Na2AuBi (Cmcm)
functional: r2SCAN+rVV10
C_V at 50 K: 54.8 J/(mol K)
C_V at 100 K: 82.0 J/(mol K)
C_V at 200 K: 94.4 J/(mol K)
C_V at 298 K: 97.2 J/(mol K)
C_V at 600 K: 99.2 J/(mol K)
C_V at 1000 K: 99.6 J/(mol K)

monoclinic In2ZrS3 (indium zirconium sulfide) (P21/m)
functional: r2SCAN+rVV10
C_V at 50 K: 57.6 J/(mol K)
C_V at 100 K: 98.4 J/(mol K)
C_V at 200 K: 131.4 J/(mol K)
C_V at 298 K: 140.4 J/(mol K)
C_V at 600 K: 147.6 J/(mol K)
C_V at 1000 K: 148.8 J/(mol K)

hexagonal EuHgSn intermetallic (P63mc)
functional: DFT (r2SCAN)
C_V at 50 K: 46.8 J/(mol K)
C_V at 100 K: 65.4 J/(mol K)
C_V at 200 K: 72.3 J/(mol K)
C_V at 298 K: 73.5 J/(mol K)
C_V at 600 K: 74.4 J/(mol K)
C_V at 1000 K: 74.7 J/(mol K)

tetragonal Ba2FFeO3 (P4/nmm)
functional: r2SCAN+U
C_V at 50 K: 35.0 J/(mol K)
C_V at 100 K: 83.3 J/(mol K)
C_V at 200 K: 132.3 J/(mol K)
C_V at 298 K: 151.9 J/(mol K)
C_V at 600 K: 168.0 J/(mol K)
C_V at 1000 K: 172.2 J/(mol K)

ordered Hf0.5Zr0.5O2 (I41md)
functional: DFT (r2SCAN)
C_V at 50 K: 8.4 J/(mol K)
C_V at 100 K: 23.4 J/(mol K)
C_V at 200 K: 45.9 J/(mol K)
C_V at 298 K: 57.9 J/(mol K)
C_V at 600 K: 69.6 J/(mol K)
C_V at 1000 K: 72.9 J/(mol K)

trigonal Ba3Sc2MoO9 (barium scandium molybdenum oxide) (P-3m1)
functional: DFT (r2SCAN)
C_V at 50 K: 60 J/(mol K)
C_V at 100 K: 147 J/(mol K)
C_V at 200 K: 253 J/(mol K)
C_V at 298 K: 304 J/(mol K)
C_V at 600 K: 352 J/(mol K)
C_V at 1000 K: 366 J/(mol K)

tetragonal ordered AgGa0.5Al0.5Se2 (I-4)
functional: r2SCAN+rVV10
C_V at 50 K: 39.2 J/(mol K)
C_V at 100 K: 66.4 J/(mol K)
C_V at 200 K: 87.2 J/(mol K)
C_V at 298 K: 93.6 J/(mol K)
C_V at 600 K: 98.0 J/(mol K)
C_V at 1000 K: 99.2 J/(mol K)

rhombohedral ScIr3Si7 (scandium iridium silicide) (R-3c)
functional: DFT (r2SCAN)
C_V at 50 K: 37 J/(mol K)
C_V at 100 K: 113 J/(mol K)
C_V at 200 K: 202 J/(mol K)
C_V at 298 K: 236 J/(mol K)
C_V at 600 K: 264 J/(mol K)
C_V at 1000 K: 271 J/(mol K)

rhombohedral TlGdTe2 (thallium gadolinium telluride) (R-3m)
functional: r2SCAN+rVV10
C_V at 50 K: 64.4 J/(mol K)
C_V at 100 K: 88.0 J/(mol K)
C_V at 200 K: 96.4 J/(mol K)
C_V at 298 K: 98.4 J/(mol K)
C_V at 600 K: 99.6 J/(mol K)
C_V at 1000 K: 99.6 J/(mol K)

cubic Nd2Tc2O7 (neodymium technetium oxide) (Fd-3m)
functional: DFT (r2SCAN)
C_V at 50 K: 34 J/(mol K)
C_V at 100 K: 89 J/(mol K)
C_V at 200 K: 173 J/(mol K)
C_V at 298 K: 216 J/(mol K)
C_V at 600 K: 256 J/(mol K)
C_V at 1000 K: 267 J/(mol K)

tetragonal YPd2Ge2 (yttrium palladium germanide) (I4/mmm)
functional: DFT (r2SCAN)
C_V at 50 K: 47.5 J/(mol K)
C_V at 100 K: 89.0 J/(mol K)
C_V at 200 K: 113.5 J/(mol K)
C_V at 298 K: 119.5 J/(mol K)
C_V at 600 K: 123.5 J/(mol K)
C_V at 1000 K: 124.0 J/(mol K)

GeAsTe3 (P-31m)
functional: r2SCAN+rVV10
C_V at 50 K: 64.5 J/(mol K)
C_V at 100 K: 98.0 J/(mol K)
C_V at 200 K: 116.0 J/(mol K)
C_V at 298 K: 120.5 J/(mol K)
C_V at 600 K: 123.5 J/(mol K)
C_V at 1000 K: 124.5 J/(mol K)

monoclinic Ge2Li4N6Sr3 (C2/m)
functional: DFT (r2SCAN)
C_V at 50 K: 48 J/(mol K)
C_V at 100 K: 120 J/(mol K)
C_V at 200 K: 230 J/(mol K)
C_V at 298 K: 288 J/(mol K)
C_V at 600 K: 348 J/(mol K)
C_V at 1000 K: 364 J/(mol K)

trigonal ordered Ge0.75Si0.25O2 (P3221)
functional: DFT (r2SCAN)
C_V at 50 K: 8.4 J/(mol K)
C_V at 100 K: 21.3 J/(mol K)
C_V at 200 K: 39.0 J/(mol K)
C_V at 298 K: 50.1 J/(mol K)
C_V at 600 K: 65.4 J/(mol K)
C_V at 1000 K: 71.1 J/(mol K)

orthorhombic Na3PtH4 (sodium platinum hydride) (Cmcm)
functional: DFT (r2SCAN)
C_V at 50 K: 44.8 J/(mol K)
C_V at 100 K: 83.2 J/(mol K)
C_V at 200 K: 113.6 J/(mol K)
C_V at 298 K: 131.2 J/(mol K)
C_V at 600 K: 161.6 J/(mol K)
C_V at 1000 K: 180.0 J/(mol K)

3R-CuLaO2
functional: DFT (r2SCAN)
C_V at 50 K: 23.6 J/(mol K)
C_V at 100 K: 47.2 J/(mol K)
C_V at 200 K: 72.4 J/(mol K)
C_V at 298 K: 84.0 J/(mol K)
C_V at 600 K: 94.8 J/(mol K)
C_V at 1000 K: 98.0 J/(mol K)

cubic Nb3Co2Si (niobium cobalt silicide) (Fd-3m)
functional: DFT (r2SCAN)
C_V at 50 K: 28.8 J/(mol K)
C_V at 100 K: 79.2 J/(mol K)
C_V at 200 K: 123.0 J/(mol K)
C_V at 298 K: 136.2 J/(mol K)
C_V at 600 K: 146.4 J/(mol K)
C_V at 1000 K: 148.2 J/(mol K)

rhombohedral Co2FeSnO6 (cobalt iron tin oxide) (R3)
functional: r2SCAN+U
C_V at 50 K: 17 J/(mol K)
C_V at 100 K: 62 J/(mol K)
C_V at 200 K: 142 J/(mol K)
C_V at 298 K: 187 J/(mol K)
C_V at 600 K: 230 J/(mol K)
C_V at 1000 K: 242 J/(mol K)

orthorhombic Sr4AlTaO8 (strontium aluminum tantalum oxide) (Cmmm)
functional: DFT (r2SCAN)
C_V at 50 K: 49 J/(mol K)
C_V at 100 K: 132 J/(mol K)
C_V at 200 K: 232 J/(mol K)
C_V at 298 K: 281 J/(mol K)
C_V at 600 K: 328 J/(mol K)
C_V at 1000 K: 342 J/(mol K)

trigonal potassium hexafluoroiridate(IV) (K2IrF6) (P-3m1)
functional: DFT (r2SCAN)
C_V at 50 K: 63.0 J/(mol K)
C_V at 100 K: 120.6 J/(mol K)
C_V at 200 K: 173.7 J/(mol K)
C_V at 298 K: 196.2 J/(mol K)
C_V at 600 K: 216.0 J/(mol K)
C_V at 1000 K: 221.4 J/(mol K)

filled skutterudite LaP12Ru4
functional: DFT (r2SCAN)
C_V at 50 K: 39 J/(mol K)
C_V at 100 K: 143 J/(mol K)
C_V at 200 K: 298 J/(mol K)
C_V at 298 K: 359 J/(mol K)
C_V at 600 K: 406 J/(mol K)
C_V at 1000 K: 418 J/(mol K)

tetragonal Nd4O7Se3Si2 (I41/amd)
functional: DFT (r2SCAN)
C_V at 50 K: 80 J/(mol K)
C_V at 100 K: 171 J/(mol K)
C_V at 200 K: 266 J/(mol K)
C_V at 298 K: 312 J/(mol K)
C_V at 600 K: 368 J/(mol K)
C_V at 1000 K: 387 J/(mol K)

hexagonal Ba4Nb2O9 (barium niobium oxide) (P63/m)
functional: DFT (r2SCAN)
C_V at 50 K: 90 J/(mol K)
C_V at 100 K: 172 J/(mol K)
C_V at 200 K: 266 J/(mol K)
C_V at 298 K: 309 J/(mol K)
C_V at 600 K: 354 J/(mol K)
C_V at 1000 K: 366 J/(mol K)

B1 caesium chloride (CsCl)
functional: r2SCAN+rVV10
C_V at 50 K: 31.8 J/(mol K)
C_V at 100 K: 43.6 J/(mol K)
C_V at 200 K: 48.2 J/(mol K)
C_V at 298 K: 49.2 J/(mol K)
C_V at 600 K: 49.6 J/(mol K)
C_V at 1000 K: 49.8 J/(mol K)
experimental value: CsCl (Pm-3m): heat capacity 52.48 J/(mol K) (300 K)

monoclinic CuZrF6·4H2O (P21/c)
functional: r2SCAN+rVV10
C_V at 50 K: 68 J/(mol K)
C_V at 100 K: 146 J/(mol K)
C_V at 200 K: 244 J/(mol K)
C_V at 298 K: 302 J/(mol K)
C_V at 600 K: 378 J/(mol K)
C_V at 1000 K: 418 J/(mol K)

trigonal Ca10O24P6Se (P-3)
functional: DFT (r2SCAN)
C_V at 50 K: 119 J/(mol K)
C_V at 100 K: 328 J/(mol K)
C_V at 200 K: 578 J/(mol K)
C_V at 298 K: 713 J/(mol K)
C_V at 600 K: 906 J/(mol K)
C_V at 1000 K: 976 J/(mol K)

monoclinic BaCo3O6 (barium cobalt oxide) (C2/m)
functional: r2SCAN+U
C_V at 50 K: 23 J/(mol K)
C_V at 100 K: 54 J/(mol K)
C_V at 200 K: 127 J/(mol K)
C_V at 298 K: 176 J/(mol K)
C_V at 600 K: 227 J/(mol K)
C_V at 1000 K: 241 J/(mol K)

monoclinic Ag2CdGeSeTe3 (Cm)
functional: r2SCAN+rVV10
C_V at 50 K: 100.0 J/(mol K)
C_V at 100 K: 156.0 J/(mol K)
C_V at 200 K: 186.4 J/(mol K)
C_V at 298 K: 193.6 J/(mol K)
C_V at 600 K: 197.6 J/(mol K)
C_V at 1000 K: 199.2 J/(mol K)

orthorhombic YNiIn2 intermetallic (Cmcm)
functional: DFT (r2SCAN)
C_V at 50 K: 38.4 J/(mol K)
C_V at 100 K: 74.4 J/(mol K)
C_V at 200 K: 92.4 J/(mol K)
C_V at 298 K: 96.4 J/(mol K)
C_V at 600 K: 98.8 J/(mol K)
C_V at 1000 K: 99.6 J/(mol K)

Ba2CuO2F (R-3m)
functional: DFT (r2SCAN)
C_V at 50 K: 51.0 J/(mol K)
C_V at 100 K: 88.8 J/(mol K)
C_V at 200 K: 120.6 J/(mol K)
C_V at 298 K: 133.2 J/(mol K)
C_V at 600 K: 144.6 J/(mol K)
C_V at 1000 K: 147.6 J/(mol K)

monoclinic GeIrS (P21/c)
functional: DFT (r2SCAN)
C_V at 50 K: 12.0 J/(mol K)
C_V at 100 K: 35.1 J/(mol K)
C_V at 200 K: 59.1 J/(mol K)
C_V at 298 K: 66.9 J/(mol K)
C_V at 600 K: 72.6 J/(mol K)
C_V at 1000 K: 74.1 J/(mol K)

orthorhombic GeHfTe4 (Cmc21)
functional: r2SCAN+rVV10
C_V at 50 K: 69.6 J/(mol K)
C_V at 100 K: 116.4 J/(mol K)
C_V at 200 K: 139.8 J/(mol K)
C_V at 298 K: 145.2 J/(mol K)
C_V at 600 K: 148.2 J/(mol K)
C_V at 1000 K: 149.4 J/(mol K)